First-principles data

RuRe2O6 (P42/mnm) was studied in r2SCAN meta-GGA, where its bulk modulus K equals 298 GPa.